DFT results

Rh3Mg (Imm2), (011) slab, top layer Rh, then Rh and Mg and, on the other side, top layer Rh, then Mg by r2SCAN -> γ_avg 2.15 J/m², mean tensile surface stress τ (in-plane average) 2.1 N/m
Ta2PtBe2 (P4/mbm), (001) surface by r2SCAN -> surface energy γ 3.14 J/m²
SnNb12Sb3 (Pmmm) by r2SCAN -> PDOS(E_F) of niobium 4d orbitals per eV per atom of Nb 0.89, PDOS(E_F) of tin 5s orbitals per eV per atom of Sn 0.021, PDOS(E_F) of tin 5p orbitals per eV per atom of Sn 0.15, PDOS(E_F) of antimony 5s orbitals per eV per atom of Sb 0.015, PDOS(E_F) of antimony 5p orbitals per eV per atom of Sb 0.086
Sc2CO (C2/c) by HSE06 -> computed smallest valence-to-conduction band separation at the same k-point 0.23 eV, computed fundamental gap including spin–orbit effects 0.23 eV, computed smallest direct gap including spin–orbit coupling (SOC) 0.23 eV
UTlLiBr6 (P-31c) by r2SCAN+U -> conduction-band density-of-states effective mass 12 m_e, N_C (300 K) 1.1e+21 per cm³, separation between the lowest conduction band and the next one of the same spin 0.00 eV, energy offset to the CBM of the other spin channel 1.02 eV, effective mass of a hole (m*_h) 1.7 m_e, density of states effective mass of holes 0.96 m_e
SrAsH (P21/m), biaxially strained by -0.8% in the (010) plane by DD-RSH-CAM -> computed minimum direct band gap 1.588 eV
Al2Ir2NiCoTi2 (P-4m2) by r2SCAN -> electronic DOS at the Fermi energy 0.45 per eV per atom
PtTiS2Se2 (Pm) by rev-vdW-DF2 -> lattice constant a 8.083 Å, unit-cell edge length b 3.558 Å, c 8.603 Å, calculated density 6.248 g/cm^3, mean nearest-neighbor separation 2.429 Å, conventional unit cell angle β 92.74 degrees
2H-WTe2 (P63/mmc) by r2SCAN+rVV10 -> average Bader volume of W 16.8 Å3, average Bader volume of Te 30.1 Å3
AlRuSc2 (P4/mmm) by r2SCAN -> Drude plasma energy ħΩ_p 4.35 eV, rms band velocity at the Fermi level 5.68 ×10⁵ m/s, ρλ 15.1 ×10⁻¹⁶ Ω m², minimum plasma energy ħω_p 4.15 eV, ħω_p (max) 4.45 eV, resistivity × MFP along the best axis 14.0 ×10⁻¹⁶ Ω m²
AlNiLa (P-62m), +2.4% biaxial strain parallel to (0001), zero out-of-plane strain by r2SCAN -> mean nearest-neighbor separation 2.806 Å, distance from lanthanum to the closest atom in its first coordination shell 2.994 Å, d_max from La to its first coordination shell 3.773 Å
HfCs2Br5I (I4mm), biaxially strained by -2% in the (110) plane by HLE17 -> computed minimum direct band gap 2.852 eV